shandite-type Pd$_{3}$Pb$_{2}$Se$_{2}$ by MACE-MPA-0 (machine-learned potential) → unit cell volume (hexagonal axes) 465.7 Å³, number of atoms in the cell 21